Computed values

Au4BiSb3 in Pm-3m / DFT (r2SCAN) / 5s-projected electron count per Sb site in the occupied bands: 1.9 / normalized first moment of the occupied Sb 5s projected density of states about E$_F$: -9.29 eV / 5p-projected electron count per Sb site in the occupied bands: 3.4 / normalized first moment of the occupied Sb 5p projected density of states about E$_F$: -3.38 eV
AgZn3Ga4 in C2/m / DFT (r2SCAN) / 4p-projected electron count per Ga site in the occupied bands: 2.3 / normalized first moment of the occupied Ga 4p projected density of states about E$_F$: -4.15 eV
TbFe2Ge2 in I4/mmm, No. 139 / DFT (r2SCAN) / 4p-projected electron count per Ge site in the occupied bands: 3.2 / normalized first moment of the occupied Ge 4p projected density of states about E$_F$: -3.38 eV
In$_8$Ni$_3$La$_3$ in C2/m / DFT (r2SCAN) / 5s-projected electron count per In site in the occupied bands: 1.1 / normalized first moment of the occupied In 5s projected density of states about E$_F$: -5.74 eV / 5p-projected electron count per In site in the occupied bands: 2.0 / normalized first moment of the occupied In 5p projected density of states about E$_F$: -2.74 eV
PaMg$_2$Tl$_3$S$_6$ in C2/m / DFT (r2SCAN) / 6s-projected electron count per Tl site in the occupied bands: 1.8 / VBM-referenced center of mass of the occupied Tl 6s partial DOS: -4.15 eV / 6p-projected electron count per Tl site in the occupied bands: 0.9 / 6d-projected electron count per Pa site in the occupied bands: 2.8 / 5f-projected electron count per Pa site in the occupied bands: 1.7 / VBM-referenced center of mass of the occupied Pa 5f partial DOS: -1.32 eV